Calculated properties

AlSiO3 [#162], F atom occupying an O lattice site (F_O) | r²SCAN with HSE06 band edges | zero phonon line (hole capture at charge 0): 4.26 eV | relaxation energy (hole capture at charge 0): 1.93 eV | mean phonon energy (hole capture at charge 0): 61 meV | lower bound on the Huang Rhys factor (hole capture at charge 0): 31.7 | classical barrier to nonradiative capture (hole capture at charge 0): 0.71 eV | emission peak if radiative (hole capture at charge 0): 2.33 eV
zirconium ditelluride (0001) on hexagonal gallium nitride (10-10) | r²SCAN+rVV10 (remark: this method failed a lab check: work of separation) | work of separation: 0.450 J/m²
FePd2F8 [#12] | r²SCAN+U | log moment slope with log volume: 0.04 | hydrostatic bulk modulus: 44.4 GPa
Cd6HgS6Se [#160] | HSE06 | lowest optical phonon at the zone centre (negative if imaginary): 20.32 cm⁻¹
Nd3S4 [I-43d] | r2SCAN (remark: 4f moments left out) | magnetic moment: 0.00 μB per atom
Ba2BiInS5 [#36], Sn atom occupying a Bi lattice site (Sn_Bi) | HSE06 | transition level above valence band (+1/-1): 1.37 eV | transition level below conduction band (+1/-1): 0.90 eV
ScZr2In3 [#65] | r2SCAN | log moment slope with log volume: 1.65 | hydrostatic bulk modulus: 87.7 GPa
Mo5Re24 [I-43m] | r2SCAN | plasma frequency: 1.87 eV | rms Fermi velocity: 1.50 ×10⁵ m/s | resistivity times mean free path: 23.8 ×10⁻¹⁶ Ω m²
15R-ZnS, Fe atom occupying a Zn lattice site (Fe_Zn), site at 0 0 0.27, multiplicity 3, Wyckoff letter a | r²SCAN with HSE06 band edges | emission width at 300 K (electron capture at charge +1): 0.30 eV
K3Na3CuBr8 [#12] | r²SCAN+U+rVV10 | field gradient Vzz (Cu): -12.7 ×10²¹ V/m² | field gradient's asymmetry (Cu): 0.01 | quadrupole coupling size (Cu): 67.7 MHz | highest NQR line (Cu): 33.9 MHz
Zn2GaPN4 [#82], (001) slab, a half-occupied layer of N termination above ZnP and, on the other side, a half-occupied layer of N termination above ZnGa | r2SCAN | mean surface energy: 2.97 J/m² | mean tensile surface stress averaged over directions: 1.2 N/m
ordered PbZr0.5Ti0.5O3 [#160], O 1s core level | HSE06 | binding energy from the valence band top: 526.71 eV
YZnSbO [#129] | r2SCAN | isochoric specific heat at 298 K: 0.310 J/(g K)
β-Ga2O3 [#12], defect pair of a Be atom occupying a Ga lattice site and a Hf atom occupying a Ga lattice site (Be_Ga–Hf_Ga) | PBE0 | binding energy (positive if they attract) (Be_Ga(0) + Hf_Ga(+1) → Be_Ga–Hf_Ga(+1)): 0.11 eV | binding energy (positive if they attract) (Be_Ga(-1) + Hf_Ga(+1) → Be_Ga–Hf_Ga(0)): 0.58 eV
YScMg2Au4 [#166] | r2SCAN | states at Fermi level with spin-orbit coupling: 0.48 per eV per atom
Cu2BeSiTe4 [#121], T/K = 300 | r²SCAN+rVV10 | median free path (heat carriers): 180 nm | median speed (heat carriers): 2.0 km/s | median lifetime (heat carriers): 75 ps
MnScAlS4 [#74], T/K = 600 | r2SCAN | lattice thermal conductivity (a): 2.9 W/(m K) | lattice thermal conductivity (b): 3.3 W/(m K) | lattice thermal conductivity (c): 2.9 W/(m K)
M-type YbTaO4 | r2SCAN | electrons per atom (filled shells, Yb 5d): 1.1 | band centre from the valence band top (filled shells, Yb 5d): -3.46 eV | electrons per atom (filled shells, Yb 4f): 13 | band centre from the valence band top (filled shells, Yb 4f): -1.32 eV | electrons per atom (filled shells, Ta 5d): 2.4 | band centre from the valence band top (filled shells, Ta 5d): -3.89 eV
ZrNiZn4 [Pmma] | r2SCAN | unscreened plasma energy of free electrons: 3.73 eV | least unscreened plasma energy over polarisations: 2.98 eV | lowest plasmon: 14.17 eV | plasmonic quality −ε1/ε2 at 633 nm: 0.03 | sunlight absorbed by an opaque piece: 42 % | daylight through a 10 nm film: 23 %
tetragonal AgI [#129] | HSE06 | calculated least direct gap: 2.38 eV | calculated band gap with spin-orbit coupling: 2.06 eV | calculated least direct gap with spin-orbit coupling: 2.06 eV; vs experiment: AgI (wurtzite, P63mc): band gap = 2.8 eV (300 K)
Ag6AuBi [#123] | r2SCAN | formation energy: 0.03 eV per atom
Ruddlesden-Popper Ba2SnO4, holes | r²SCAN + spin-orbit coupling | highest power factor over relaxation time (300 K): 27 ×10¹⁰ W/(m K² s) | highest power factor over relaxation time (600 K): 37 ×10¹⁰ W/(m K² s) | highest power factor over relaxation time (900 K): 42 ×10¹⁰ W/(m K² s)
Na4LiPu3O12 [Im-3m] | r²SCAN shifted to the HSE06 gap | refractive index at long wavelengths: 2.12 | electronic permittivity: 4.51 | refractive index at 589 nm: 2.29 | onset of direct absorption at 1 per μm: 2.63 eV | calculated onset above band gap: 0.36 eV | onset of direct absorption at 10 per μm: 2.95 eV
La(CO3)(OH) [P212121] | r2SCAN (remark: without LO-TO splitting) | highest zone-center phonon: 3627 cm⁻¹
RbAgPtF6 [#149] | HSE06 | calculated band gap: 4.33 eV
TaO(PO4) [Cc] | HSE06 | electronic permittivity: 3.47 | refractive index: 1.86 | birefringence: 0.252 | reflectance below the gap: 0.091 | electronic polarisability: 9.59 Å³ per formula unit
Rh2SiAs [#26] | r2SCAN | formation energy: -0.71 eV per atom
LiSrAlF6 [#163] | BEEF-vdW | calculated least direct gap: 7.48 eV; vs experiment: optical gap = 10.4 eV (optical absorption edge)
Zr5C3N2 [#166] | r2SCAN | calculated band gap: 0.00 eV
BaPt2S3 [#92] | r2SCAN | static dielectric constant: 15.8
PrAsO4 [#88] | r2SCAN | bulk modulus: 145 GPa
Sr2Al3O6F [P-1] | r2SCAN | bulk modulus: 87 GPa